Compound; Symmetry; Functional; Result
NbNaS₂; P6₃/mmc; PBE; "cell volume V 144.4 Å³; number of atoms in the cell 8"
YNi2; Fd-3m; PBE; "cell volume V 371.1 Å³; number of atoms in the cell 24; volume per atom 15.46 Å³"
TiHfC₂; R-3m; r²SCAN; "cell volume V (hexagonal axes) 136.0 Å³; number of formula units Z 3; volume per atom 11.33 Å³"
Cd₂Si₂SbPAs₂; C2; PET-OMAD-S (machine-learned potential); cell volume V (16 atoms) 388.7 Å³
ZnCoCe; Pnma; r²SCAN; "cell volume V 214.4 Å³; number of atoms in the cell 12"
Cr₂Mo₃; P4/mmm; r²SCAN; "cell volume V 139.8 Å³; number of atoms in the cell 10"
TaFe₂Ca₂N₅; C2; r²SCAN; "cell volume V 270.2 Å³; number of formula units Z 2; volume per atom 13.51 Å³"
Ca6HfO8; Fm-3m; r2SCAN+rVV10; cell volume V (60 atoms) 856.8 Å³
Sn₂HfGeO₈; Pmmm; MACE-MPA-0 (machine-learned potential); "cell volume V 143.7 Å³; number of atoms in the cell 12"
PtSb2; Fm-3m; PBEsol; cell volume V (12 atoms) 280.2 Å³
GaScN₂; I4₁/amd; MACE-MPA-0 (machine-learned potential); "cell volume V 170.6 Å³; number of atoms in the cell 16"
Ni4Rh3; I4/mmm; r²SCAN; cell volume V (14 atoms) 170.4 Å³
V5C2; C2/c; PBEsol; "cell volume V 290.4 Å³; number of formula units Z 4"
CaPb₄Te₅; R-3m; r²SCAN; "cell volume V (hexagonal axes) 1037 Å³; number of atoms in the cell 30"
Ta₇S₁₂; Pnnm; r2SCAN+rVV10; cell volume V (38 atoms) 704.5 Å³
PdCuCo₁₀; Cm; PBEsol; "cell volume V 259.6 Å³; number of formula units Z 2; volume per atom 10.82 Å³"
Ga₂FeMn; P4/mmm; r²SCAN; cell volume V (Z = 1) 53.72 Å³
hcp Sc; P6₃/mmc; PET-OMAD-S (machine-learned potential); "cell volume V 47.26 Å³; number of atoms in the cell 2"
AgCoMg₂; P4/mmm; PBEsol; "cell volume V (Z = 1) 61.64 Å³; volume per atom 15.41 Å³"
zinc blende ZnTe; -; revPBE+D3(BJ); "cell volume V 222.1 Å³; number of formula units Z 4; volume per atom 27.77 Å³"
AuAsSe; P21/m; r²SCAN; "cell volume V 125.0 Å³; number of formula units Z 2"
AlCu₂Pd₅; Pbam; r²SCAN; cell volume V (Z = 2) 221.8 Å³
KAgTe; Cmme; r²SCAN; cell volume V (12 atoms) 468.5 Å³
ZrGeSb; P4/nmm; r²SCAN; "cell volume V 127.2 Å³; number of atoms in the cell 6; volume per atom 21.20 Å³"
Dy₂Mo₃O₁₀(SeO₃)₂·H₂O; P2₁/m; r²SCAN; "cell volume V 679.1 Å³; number of formula units Z 2; volume per atom 13.06 Å³"
TaMgLiO₄; Cmcm; HSE06; cell volume V (Z = 4) 325.6 Å³
SnScGeSbSe₃S₂; P3m1; rVV10; "cell volume V 225.6 Å³; number of atoms in the cell 9"
WFeBi2; Cm; r2SCAN+rVV10; "cell volume V 3952 Å³; number of formula units Z 40"
AlMo₂TiN₄; P3m1; r²SCAN; cell volume V (Z = 1) 92.89 Å³
Al₂SrPo₄; I422; r²SCAN; cell volume V (Z = 2) 511.9 Å³
CuAgIn₅; I4mm; r²SCAN; "cell volume V 306.1 Å³; number of atoms in the cell 14; volume per atom 21.87 Å³"
CoLaSi₂; Cmcm; rVV10; cell volume V (Z = 4) 293.1 Å³